First-principles data

a (100)-oriented alpha-Sr2GeN2 surface (Ge-terminated, with N beneath) was studied in r2SCAN, where its mean in-plane tensile surface stress equals 1.7 N/m.

Within HSE06, a (010)-oriented MgGaF5 surface (space group C2221) (terminated by 2 F, with Mg beneath, from the bulk band edges) is found to have a surface ionization energy of 9.42 eV.

Ba4OF6 (space group P63mc) was studied in r2SCAN, where its shear modulus μ equals 8.6 GPa, its modulus of elasticity equals 24.4 GPa, its Poisson's coefficient ν equals 0.41, its mass density equals 5.10 g/cm^3, its K equals 42.3 GPa and its elastic anisotropy index Aᵁ equals 2.3.

Within r2SCAN, a (011)-oriented TaNi2Ru surface (space group Ama2) (without spin polarization) is found to have a surface energy of 2.54 J/m^2.

Within r2SCAN, PdNiCl6 (space group R-3) (remark: not the ground state) is found to have a calculated electronic band gap of 0.70 eV.

InCr3S5 (space group C2/m) was studied in r2SCAN, where its indium 5s occupation number per atom equals 1.8, its In 5s-band center vs. VBM (occupied states) equals -3.11 eV, its indium 5p occupation number per atom equals 1.0, its chromium 3d occupation number per atom equals 4.7, its Cr 3d-band center vs. VBM (occupied states) equals -2.39 eV and its sulfur 3p occupation number per atom equals 4.7.

BaSrPt (space group P4/nmm) was studied in PET-MAD-S 1.6 (machine-learned potential), where its Voigt–Reuss–Hill shear modulus equals 7.11 GPa, its aggregate Young's modulus Y (VRH) equals 19.87 GPa, its elastic tensor component C11 equals 42.92 GPa, its elastic tensor component C12 equals 20.26 GPa, its elastic tensor component C13 equals 29.87 GPa and its elastic tensor component C33 equals 51.47 GPa.

Within r2SCAN+rVV10, Tl4YAc3S8 (space group R-3m) is found to have an electric field gradient V_zz at Y of 1.66 ×10²¹ V/m², an asymmetry parameter of the electric field gradient at Y of 0.00, an electric field gradient V_zz at Ac of 16.3 ×10²¹ V/m² and an asymmetry parameter of the electric field gradient at Ac of 0.37.